Computed values

Q: What does r²SCAN give for orthorhombic intermetallic SrIrIn2Ga2 (Pmma, #51)?
A: The energy above hull is 8 meV/atom, the cohesive energy is 3.78 eV/atom, the states at Fermi level is 0.23 per eV per atom, the unenhanced Sommerfeld coefficient is 3.24 mJ/(mol K²), the density is 8.29 g/cm³ and the formation energy with spin-orbit coupling is -0.548 eV/atom.

Task: estimate the r²SCAN result for orthorhombic intermetallic MnCo5 (Cmmm, #65).
Answer: energy above hull 0.0 meV/atom, cohesive energy 4.55 eV/atom, states at Fermi level 0.77 per eV per atom, unenhanced Sommerfeld coefficient 10.92 mJ/(mol K²) and density 8.53 g/cm³

Task: estimate the r²SCAN result for MgSc2Se3 (Immm).
Answer: energy above hull 82 meV/atom, cohesive energy 4.53 eV/atom, states at Fermi level 0.51 per eV per atom, unenhanced Sommerfeld coefficient 7.26 mJ/(mol K²) and density 4.76 g/cm³

Q: What does r²SCAN give for Ca2AuN (Cmcm)?
A: The energy above hull is 0.0 meV/atom, the cohesive energy is 4.01 eV/atom, the states at Fermi level is 0.08 per eV per atom, the unenhanced Sommerfeld coefficient is 0.72 mJ/(mol K²), the density is 6.15 g/cm³ and the formation energy with spin-orbit coupling is -0.908 eV/atom.